Calculated properties

Calculations on CdZn2SSe2 (Cm) (+1% uniaxial strain along [100]) with PBEsol yield a min. optical phonon freq. at Γ (imag. as negative) of 51.86 cm⁻¹.
With r2SCAN+rVV10, we obtain for NiH6I2 (C2/m) a hole effective mass at 2° from the a* axis of 3.0 m_0, a hole band mass in a direction inclined at 2° to [001] of 4.0 m_0 and a hole effective mass along the b axis of 38 m_0.
With r2SCAN, we obtain for the (110) surface of Hf5CN4 (C2/m) (12.1 Å film) a density of states within about 0.2 eV of the Fermi energy of 0.279 states/eV per atom.
With r2SCAN, we obtain for La4CuO7 (C2/m) a pressure coefficient of the band gap dE_g/dP of -0.7 meV/GPa, a calculated derivative of the band gap with respect to ln V of 0.09 eV, a calculated logarithmic volume derivative of the minimum direct bandgap of -0.06 eV, a logarithmic volume derivative of the magnetic moment of 0.29 and a bulk modulus of 123 GPa.